1. HfTiS4 (space group C2/m): r²SCAN+rVV10 highest phonon frequency ω_max 368 cm^-1, zone-center wavenumber νLO of the highest longitudinal mode 363 cm^-1, first moment of the normalized phonon density of states 222 cm^-1, Debye temperature from the mean phonon frequency 426 K, largest gap in the vibrational density of states (VDOS) 0 cm^-1, zero-point vibrational energy (ZPVE) 41.3 meV atom⁻¹
2. cubic zinc indium fluoride (ZnInF3) (space group Pm-3m): r2SCAN meta-GGA highest phonon frequency ω_max 477 cm^-1, zone-center wavenumber νLO of the highest longitudinal mode 406 cm^-1, first moment of the normalized phonon density of states 173 cm^-1, Debye temperature from the mean phonon frequency 332 K, largest gap in the vibrational density of states (VDOS) 10 cm^-1, zero-point vibrational energy (ZPVE) 32.1 meV atom⁻¹
3. triclinic Ag2CdZn3Ga2S8 (space group P1): r2SCAN meta-GGA highest phonon frequency ω_max 381 cm^-1, zone-center wavenumber νLO of the highest longitudinal mode 381 cm^-1, first moment of the normalized phonon density of states 198 cm^-1, Debye temperature from the mean phonon frequency 380 K, largest gap in the vibrational density of states (VDOS) 43 cm^-1, zero-point vibrational energy (ZPVE) 36.9 meV atom⁻¹
4. monoclinic Sr2Ge3O8 (space group C2/m): r2SCAN meta-GGA highest phonon frequency ω_max 737 cm^-1, zone-center wavenumber νLO of the highest longitudinal mode 737 cm^-1, first moment of the normalized phonon density of states 374 cm^-1, Debye temperature from the mean phonon frequency 718 K, largest gap in the vibrational density of states (VDOS) 0 cm^-1, zero-point vibrational energy (ZPVE) 69.6 meV atom⁻¹
5. monoclinic Ag2GeS3 (space group Cc): r2SCAN meta-GGA highest phonon frequency ω_max 434 cm^-1, zone-center wavenumber νLO of the highest longitudinal mode 434 cm^-1
6. monoclinic silicon diphosphate: r2SCAN meta-GGA highest phonon frequency ω_max 1324 cm^-1, zone-center wavenumber νLO of the highest longitudinal mode 1318 cm^-1, first moment of the normalized phonon density of states 588 cm^-1, Debye temperature from the mean phonon frequency 1129 K, largest gap in the vibrational density of states (VDOS) 205 cm^-1, zero-point vibrational energy (ZPVE) 109.4 meV atom⁻¹
7. BaTa2O6 (space group C2/m): r2SCAN meta-GGA highest phonon frequency ω_max 877 cm^-1, zone-center wavenumber νLO of the highest longitudinal mode 877 cm^-1, first moment of the normalized phonon density of states 350 cm^-1, Debye temperature from the mean phonon frequency 670 K, largest gap in the vibrational density of states (VDOS) 0 cm^-1, zero-point vibrational energy (ZPVE) 65.0 meV atom⁻¹
8. AgAuGa2O4 (space group P-6m2): r2SCAN meta-GGA (remark: may be too low, without LO-TO splitting) highest phonon frequency ω_max 707 cm^-1
9. L12 Pt3Ag (space group Pm-3m): r2SCAN meta-GGA highest phonon frequency ω_max 205 cm^-1, first moment of the normalized phonon density of states 121 cm^-1, Debye temperature from the mean phonon frequency 232 K, largest gap in the vibrational density of states (VDOS) 0 cm^-1, zero-point vibrational energy (ZPVE) 22.5 meV atom⁻¹, cv at 298 K 0.139 J/g·K
10. hexagonal Zr2Br3Cl3 (space group P-62m): r²SCAN+rVV10 highest phonon frequency ω_max 332 cm^-1, zone-center wavenumber νLO of the highest longitudinal mode 331 cm^-1, first moment of the normalized phonon density of states 153 cm^-1, Debye temperature from the mean phonon frequency 293 K, largest gap in the vibrational density of states (VDOS) 50 cm^-1, zero-point vibrational energy (ZPVE) 28.4 meV atom⁻¹
11. tetragonal hafnium zirconium palladium antimonide (Hf2ZrPd4Sb4) (space group I-42m): r2SCAN meta-GGA highest phonon frequency ω_max 219 cm^-1, zone-center wavenumber νLO of the highest longitudinal mode 219 cm^-1, first moment of the normalized phonon density of states 141 cm^-1, Debye temperature from the mean phonon frequency 271 K, largest gap in the vibrational density of states (VDOS) 0 cm^-1, zero-point vibrational energy (ZPVE) 26.3 meV atom⁻¹
12. monoclinic strontium phosphide (SrP3) (space group C2/m): r2SCAN meta-GGA highest phonon frequency ω_max 463 cm^-1, first moment of the normalized phonon density of states 234 cm^-1, Debye temperature from the mean phonon frequency 449 K, largest gap in the vibrational density of states (VDOS) 33 cm^-1, zero-point vibrational energy (ZPVE) 43.5 meV atom⁻¹, cv at 298 K 0.486 J/g·K
13. monoclinic palladium dibromide (space group C2/c): r²SCAN+rVV10 highest phonon frequency ω_max 264 cm^-1, first moment of the normalized phonon density of states 134 cm^-1, Debye temperature from the mean phonon frequency 257 K, largest gap in the vibrational density of states (VDOS) 23 cm^-1, zero-point vibrational energy (ZPVE) 24.9 meV atom⁻¹, cv at 298 K 0.269 J/g·K
14. monoclinic RbSbO2 (space group C2/c): r2SCAN meta-GGA highest phonon frequency ω_max 656 cm^-1, zone-center wavenumber νLO of the highest longitudinal mode 655 cm^-1, first moment of the normalized phonon density of states 251 cm^-1, Debye temperature from the mean phonon frequency 482 K, largest gap in the vibrational density of states (VDOS) 52 cm^-1, zero-point vibrational energy (ZPVE) 46.7 meV atom⁻¹
15. cubic zinc manganese sulfide (ZnMn2S4) (space group Fd-3m): r2SCAN meta-GGA highest phonon frequency ω_max 372 cm^-1, first moment of the normalized phonon density of states 201 cm^-1, Debye temperature from the mean phonon frequency 386 K, largest gap in the vibrational density of states (VDOS) 10 cm^-1, zero-point vibrational energy (ZPVE) 37.4 meV atom⁻¹, cv at 298 K 0.527 J/g·K
16. orthorhombic basic lanthanum carbonate (space group P212121): r2SCAN meta-GGA highest phonon frequency ω_max 3629 cm^-1, zone-center wavenumber νLO of the highest longitudinal mode 3629 cm^-1, first moment of the normalized phonon density of states 658 cm^-1, Debye temperature from the mean phonon frequency 1261 K, largest gap in the vibrational density of states (VDOS) 2036 cm^-1, zero-point vibrational energy (ZPVE) 122.3 meV atom⁻¹